Computed values

When ScZrNi [Fmmm] is calculated with r2SCAN, the net magnetic moment is 0.00 μB per formula unit.